First-principles data

Q: What does r²SCAN+SOC give for C28H16Br4N4 [No. 2]?
A: The spin splitting ΔEVB is 0.00 meV, the k-linear spin-splitting coefficient of the valence band is 0.00 eV Å, the spin-orbit-induced spin splitting in the conduction band is 0.00 meV and the linear spin-splitting coefficient of the conduction band is 0.00 eV Å.

Task: estimate the r²SCAN+SOC result for CaLaAgTe2Se [No. 63].
Answer: spin splitting ΔEVB 0.00 meV, k-linear spin-splitting coefficient of the valence band 0.00 eV Å, spin-orbit-induced spin splitting in the conduction band 0.00 meV and linear spin-splitting coefficient of the conduction band 0.00 eV Å

Task: estimate the r²SCAN+SOC result for C8H4O8Pb2 [No. 2].
Answer: spin splitting ΔEVB 0.00 meV, k-linear spin-splitting coefficient of the valence band 0.00 eV Å, spin-orbit-induced spin splitting in the conduction band 0.00 meV and linear spin-splitting coefficient of the conduction band 0.00 eV Å

Q: What does r²SCAN+SOC give for C14H12CdO8S [No. 13]?
A: The spin splitting ΔEVB is 0.00 meV, the k-linear spin-splitting coefficient of the valence band is 0.00 eV Å, the spin-orbit-induced spin splitting in the conduction band is 0.00 meV and the linear spin-splitting coefficient of the conduction band is 0.00 eV Å.

Task: estimate the r²SCAN+SOC result for AgSbH2Cl8 [No. 12].
Answer: spin splitting ΔEVB 0.00 meV, k-linear spin-splitting coefficient of the valence band 0.00 eV Å, spin-orbit-induced spin splitting in the conduction band 0.00 meV and linear spin-splitting coefficient of the conduction band 0.00 eV Å

Q: What does r²SCAN+SOC give for C18H10O3S3 [No. 2]?
A: The spin splitting ΔEVB is 0.00 meV, the k-linear spin-splitting coefficient of the valence band is 0.00 eV Å, the spin-orbit-induced spin splitting in the conduction band is 0.00 meV and the linear spin-splitting coefficient of the conduction band is 0.00 eV Å.

Q: What does r²SCAN+SOC give for C13H12HgN8 [No. 2]?
A: The spin splitting ΔEVB is 0.00 meV, the k-linear spin-splitting coefficient of the valence band is 0.00 eV Å, the spin-orbit-induced spin splitting in the conduction band is 0.00 meV and the linear spin-splitting coefficient of the conduction band is 0.00 eV Å.

Q: What does r²SCAN+SOC give for SrCaGe [No. 62]?
A: The spin splitting ΔEVB is 0.00 meV, the k-linear spin-splitting coefficient of the valence band is 0.00 eV Å, the spin-orbit-induced spin splitting in the conduction band is 0.00 meV and the linear spin-splitting coefficient of the conduction band is 0.00 eV Å.